r2SCAN predicts that trigonal Pd2Se3Sn (P-3m1, #164) has an interband ε2 (3 eV) of 11 and an interband ε2 (5 eV) of 5.2.

LDA gives orthorhombic Cd3S3SeZn (Amm2, #38) (remark: doubtful: it includes the strain energy of another functional's geometry) an energy of formation of -0.66 eV/atom.

r2SCAN+rVV10 predicts that Tl3Pu2ZrTe6 (C2/m) has an other spins edge below the valence band top of 0.33 eV and an other spins edge above the conduction band bottom of 0.45 eV.

r2SCAN+rVV10 predicts that monoclinic BaCa2SrTe4 (P2/m, #10) has a bulk over shear modulus of 1.63, a longitudinal sound speed of 3.82 km/s, a transverse sound speed of 2.22 km/s, a mean sound speed of 2.46 km/s, a Debye temperature of 222 K and a minimum lattice thermal conductivity of 0.42 W/(m K).

r2SCAN gives NaEu(SeO4)2 (P-1) a calculated least direct gap of 0.53 eV.

r2SCAN predicts that Y2Ga3Ge2 (C2/m) has a mean Bader charge (Y) of 1.57 e, a mean Bader charge (Ga) of -0.33 e and a mean Bader charge (Ge) of -1.07 e.

r2SCAN+rVV10 predicts that orthorhombic Cs2MnTe2 (Ibam, #72) has a largest spin moment within a sphere of 4.33 μB.

r2SCAN+U gives rhombohedral O9V7 (R3c, #161) a density of 5.06 g/cm³ and an energy above competing phases of 30 meV/atom.

PBEsol gives chalcopyrite ZnSnP2 (I-42d) (remark: without LO-TO splitting) a top optical phonon of 350 cm-1.

r2SCAN predicts that monoclinic Ca3Hf2N6Np (C2/m, #12) has a plasma frequency of 0.97 eV, a rms Fermi velocity of 2.33 ×10⁵ m/s, a resistivity times mean free path of 136 ×10⁻¹⁶ Ω m², a lowest plasma frequency of 0.87 eV, a highest plasma frequency of 1.09 eV and a resistivity times mean free path along best axis of 89.3 ×10⁻¹⁶ Ω m².

r2SCAN predicts that orthorhombic CrO4Pd (Cmmm, #65) (calculated at 600 K) has a frequency below which heat is carried (50%) of 133 cm-1 and a frequency below which heat is carried (90%) of 293 cm-1.

r2SCAN+rVV10 with HSE06 band edges gives a strontium-on-rubidium substitution in cubic rubidium hexachloroplatinate (Rb2PtCl6) (Fm-3m, #225) (remark: further charges may be stable) an emission width at 300 K (hole capture at charge 0) of 0.54 eV.